lanthanum iridium platinum phosphide LaIrPtP2 [P4/nmm, no. 129] by r²SCAN -> unit cell volume (10 atoms) 175.4 Å³
ZrMn6Ge6 [P6/mmm] by r²SCAN -> unit cell volume 183.8 Å³, number of atoms in the cell 13
lithium cadmium aluminum phosphide LiCdAl3P4 [P-4m2, no. 115] by r2SCAN+rVV10 -> unit cell volume 176.7 Å³, number of atoms in the cell 9, volume per atom 19.63 Å³
Ca3Sc2Si3O12 [Ia-3d] by r²SCAN -> unit cell volume 1834 Å³, number of formula units Z 8
intermetallic Sc2NiIrAl4 [Amm2, no. 38] by r²SCAN -> unit cell volume (16 atoms) 264.3 Å³
As1 Br4 Cu1 [C2/m, no. 12] by PBE+D3(BJ) -> unit cell volume 311.8 Å³, number of atoms in the cell 12
Co7Ag [Fm-3m] by MACE-MPA-0 (machine-learned potential) -> unit cell volume 379.0 Å³, number of formula units Z 4, volume per atom 11.85 Å³
Mn2Fe3Sn3 [Pmmm] by r²SCAN -> unit cell volume 130.5 Å³, number of formula units Z 1, volume per atom 16.31 Å³
Zr4CN [I41md] by r²SCAN -> unit cell volume (Z = 4) 399.6 Å³
Lu2YMg3 [P-3m1] by r²SCAN -> unit cell volume (Z = 1) 158.2 Å³
Ge1 Si1 Ta1 [I4mm, no. 107] by PET-OMat-S (machine-learned potential) -> unit cell volume 93.64 Å³, number of formula units Z 2, volume per atom 15.61 Å³
intermetallic MgIn3 [Pm-3m, no. 221] by PBEsol -> unit cell volume (4 atoms) 94.95 Å³
lithium titanium phosphide Li11TiP5 [Cm, no. 8] by r²SCAN -> unit cell volume 521.9 Å³, number of formula units Z 2, volume per atom 15.35 Å³
zirconium tantalum tin sulfide ZrTaSnS6 [Cm, no. 8] by r2SCAN+D3(BJ) -> unit cell volume (Z = 2) 394.7 Å³, volume per atom 21.93 Å³
Ti5Cr2Pd21 [P-3m1] by PBE -> unit cell volume 422.0 Å³, number of atoms in the cell 28
intermetallic Zr8Co3Cu [C222, no. 21] by r²SCAN -> unit cell volume 441.7 Å³, number of formula units Z 2